## Ca5ScAu6 (space group Cmmm)
r2SCAN results
states at the Fermi level: 0.66 per eV per atom

## Sr2Mg5Si3 (space group P4mm)
WC results
volume: 23.6 Å³/atom

## La3Zn3Ge2 (space group Cmcm)
r2SCAN results
interband ε2 (0.5 eV): 42
interband ε2 (0.75 eV): 25
interband ε2 (1 eV): 21
interband ε2 (1.25 eV): 23
interband ε2 (1.5 eV): 20
interband ε2 (2 eV): 18

## OsSi2 (space group Cmce)
r2SCAN results
shear modulus: 135 GPa
Young's modulus: 336 GPa